compound, space group, method, result
Ru2NbZr, P4/mmm, r2SCAN meta-GGA, conventional cell volume (Z = 1) 66.08 Å³
Ba6PN2, C2/m, r²SCAN+rVV10, unit cell volume (18 atoms) 707.2 Å³
RbAsS3, Immm, HSE06 hybrid DFT, volume of the conventional unit cell (20 atoms) 624.2 Å³
tantalum carbide, Cmcm, DFT (PBEsol), volume of the unit cell 95.65 Å³; number of atoms in the cell 8
GeOSe, P4/nmm, DFT (PBE), unit cell volume 127.1 Å³; number of atoms in the cell 6
TlLaSeTe, R3m, r2SCAN meta-GGA, unit cell volume (hexagonal axes) 423.6 Å³; number of atoms in the cell 12; volume per atom 35.30 Å³
ScPbO2F, P4/mmm, r2SCAN meta-GGA, volume of the conventional unit cell (5 atoms) 69.20 Å³
rutile-type ruthenium dioxide, -, HISS, conventional cell volume 60.91 Å³; number of atoms in the cell 6
VNa2P2, P-4m2, r2SCAN meta-GGA, volume of the unit cell (5 atoms) 102.6 Å³; volume per atom 20.51 Å³
Cu8Pd, I4/mmm, DFT (PBEsol), volume of the conventional unit cell (Z = 2) 213.0 Å³
cesium chromate, Pnma, DFT (PBE), volume of the conventional unit cell (Z = 4) 631.7 Å³
Rb3ClBr2, P-3m1, rSCAN, cell volume 237.0 Å³; number of formula units Z 1; volume per atom 39.51 Å³
Co2HfB2, I4/mmm, r²SCAN+rVV10, conventional cell volume 99.38 Å³; number of formula units Z 2
Zr6N2O, P-31m, DFT-LDA, cell volume V (Z = 1) 140.0 Å³
BaCaOS, Cmcm, MACE-MPA-0 (machine-learned potential), unit cell volume (16 atoms) 381.0 Å³
yttrium oxide, R-3c, SevenNet-0 (machine-learned potential), cell volume V (hexagonal axes) 448.6 Å³; number of atoms in the cell 30; volume per atom 14.95 Å³